First-principles data

We ran r2SCAN meta-GGA on Sc4SbS2 (Cmcm, No. 63) and found that its 450 nm reflectance is 33 %, its 550 nm reflectance is 44 %, its 633 nm reflectance is 46 % and its 650 nm reflectance is 47 %.

When FeMnBaF7 (C2/c, No. 15) is calculated with r2SCAN+U (remark: without LO-TO splitting), the maximum zone-center phonon frequency (no LO-TO splitting) is 544 1/cm.

When Ga2Ca5Sb6 (Pbam, No. 55) is calculated with r2SCAN+rVV10, the bulk modulus B_0 is 44 GPa. Measurements on it find a bulk modulus of 40.9 GPa (speed of sound).

When In3Sr4Ge (Pmm2, No. 25) is calculated with r2SCAN meta-GGA, the C44 is 16.6 GPa, the C55 is 26.4 GPa and the C66 is 31.6 GPa.

We ran r2SCAN+rVV10 on a (101) slab of vanadyl molybdate (P4/n, No. 85) (a half layer of O termination above O, a half layer of O and Mo, from the bulk band edges) and found that its surface ionization potential is 6.8 eV.

We ran r2SCAN+rVV10 on a Ba2PdF6(100)/BaAgP(10-10) stack and found that its work of separation (WoS) is 1.25 J m-2 and its shortest nearest-neighbor distance across the interface is 2.57 Å.

When BaSrAg3 (Cmcm) is calculated with r2SCAN meta-GGA, the electronic density of states at the Fermi level N(E_F) is 0.47 per eV per atom.

When ZnLaCa2 (I4/mmm, No. 139) is calculated with r2SCAN meta-GGA, the CIE 1976 lightness is 84, the CIE a* is -1, the colour coordinate b* is 8 and the colour coordinate C* (CIELAB) is 8.

We ran DD-r2SCANH on Pb4SSe2Te (R3m, No. 160) (at 2 GPa) and found that its theoretical min. direct gap is 0.834 eV.

We ran r2SCAN with the gap of G0W0@r2SCAN, with independent particles on Sn2Ca5As6 (Pbam, No. 55) (gap: G0W0, wavelength: 248, period: 100, width: 30, height: 150) and found that its refractive index n of the film at 248 nm is 2.48 and its film extinction coefficient at 248 nm is 2.38.

When an AlInP2(001) [zincblende (100)]/ZnSnP2(100) stack, lattice match 3 is calculated with r2SCAN+rVV10, the distance between the closest film and substrate atoms is 2.34 Å.

We ran r2SCAN+rVV10 on a MoSi2(101)/Se(10-10) stack (remark: this method failed a lab check: work of separation) and found that its work of separation (WoS) is 1.73 J m-2.

When AlCuCa (Pnma, No. 62) is calculated with r2SCAN meta-GGA, the CIE 1976 lightness is 84, the CIE a* is 0.00, the colour coordinate b* is -2 and the colour coordinate C* (CIELAB) is 2.

When electron transport in SnCdCu2Se2S2 (C2, No. 5) is calculated with HSE06 with spin–orbit coupling, the peak thermoelectric power factor per relaxation time at 300 K is 1.3 ×10¹⁰ W/(m K² s), the peak thermoelectric power factor per relaxation time at 600 K is 3.6 ×10¹⁰ W/(m K² s) and the peak thermoelectric power factor per relaxation time at 900 K is 7.5 ×10¹⁰ W/(m K² s).

When interstitial chlorine (Cl_i) diffusion in aluminum oxide (θ-phase, q = -1) is calculated with CCSD(T) embedded in RPA+ (remark: this method missed its lab check), the E_mig for diffusion along [0 1 0] is 0.39 eV.

We ran r2SCAN meta-GGA on ReNa5O6 (C2/m, No. 12) and found that its splitting of the top two valence bands is 0.00 eV.

We ran r2SCAN meta-GGA on PtTl2Rb2O6 (C2/m, No. 12) and found that its effective hole mass parallel to b is 1.4 m_0, its hole mass 7° off the a-axis is 3.2 m_0 and its hole effective mass m_h* at 7° from the (001) normal is 10 m_0.

We ran r2SCAN+rVV10 on Ca2GeBr6 (P-31m) (at 300 K) and found that its median velocity of phonons carrying heat along the best-conducting direction is 1.4 km/s and its median lifetime of phonons carrying heat along the best-conducting direction is 6.7 ps.

When Mg on Ac's site in Rb3Ac2BiS6 (C2/m) is calculated with HSE06 hybrid DFT, the (+/-) charge transition level above the VBM is 1.03 eV and the (+/-) charge transition level below the CBM is 2.72 eV.

We ran r2SCAN meta-GGA on HfAl2 (P6/mmm) and found that its ΔE_f is -0.4 eV per atom.

We ran HSE06+D3 on Tl2MnTe2 (R-3m) (remark: the magnetic order is undecided) and found that its total magnetic moment per atom is 0.0 μB/atom.

When Ru2SbAs3 (Pm) is calculated with r2SCAN meta-GGA (remark: signs depend on the cell's orientation), the electro-optic tensor element r21 is -0.33 pm/V, the electro-optic tensor element r31 is -0.32 pm/V, the electro-optic tensor element r42 is -0.22 pm/V and the electro-optic tensor element r62 is -0.09 pm/V.

We ran r2SCAN meta-GGA on SrScO4B (Pnma, No. 62) (300 K) and found that its median velocity of phonons carrying heat along the best-conducting direction is 2.6 km/s and its median lifetime of phonons carrying heat along the best-conducting direction is 6.1 ps.

When LaNiGeH (P4/nmm) is calculated with r2SCAN meta-GGA, the bulk modulus B_0 is 82 GPa.

We ran r2SCAN+rVV10 on ThSr2BaSe7 (Imm2, No. 44) and found that its theoretical band gap is 1.1 eV.

When AuRh2Ca5 (I4/mcm, No. 140) is calculated with r2SCAN meta-GGA, the Drude plasma frequency is 2.32 eV, the Fermi velocity v_F (rms) is 3.20 ×10⁵ m/s, the electrical resistivity times electron MFP is 31.7 ×10⁻¹⁶ Ω m², the min. plasma freq. is 2.21 eV, the maximum plasma energy ħω_p is 2.37 eV and the product of bulk resistivity and mean free path (ρ_0λ) along the optimal axis is 31.4 ×10⁻¹⁶ Ω m².

We ran r2SCAN+rVV10 on amorphous germanium-tellurium (35 at.% Ge and 65 at.% Te) (remark: a learned potential made the glass; this method failed its lab check; its conductivities tend to be low) and found that its AF thermal conductivity at 600 K is 0.142 W/(m·K).

When GaPdNb (P63/mmc, No. 194) is calculated with rSCAN, the density of states within about 0.2 eV of the Fermi energy is 0.557 states/eV per atom.

When a HfS2(0001)/SrSb2O6(11-20) stack is calculated with r2SCAN+rVV10, the work of separation (WoS) is 0.28 J m-2, the shortest nearest-neighbor distance across the interface is 2.90 Å and the interface dipole (ID) is -0.12 eV.

We ran HSE06 hybrid DFT on a F_i center in amorphous La2Si2O7 (averaged over sites) (remark: this method missed its lab check; a learned potential made the glass; only 3 of 6 sites gave a value) and found that its vertical (Franck–Condon) 0 → -1 transition level above the VBM is 2.83 eV and its E_CBM − ε_vert(0→-1) is 3.13 eV.

When InCo2Zr2 (P4/mbm, No. 127) (double counting: fixed, bands: r2scan, kelvin: 600) is calculated with r2SCAN+DMFT at 600 K with a fixed double counting, the spectral weight on magnetic ions normalised to the total at the poorer edge of the DMFT energy gap, assigned 0 if there is no gap or a broad band sets it is 0.00 %.

When monoclinic ytterbium niobate is calculated with HSE06 hybrid DFT, the clamped-ion dielectric permittivity ε(∞) is 4.38, the refr. index is 2.09, the linear birefringence is 0.098, the normal-incidence reflectivity from ε_∞ is 0.125 and the electronic polarisability is 9.03 Å³ per formula unit.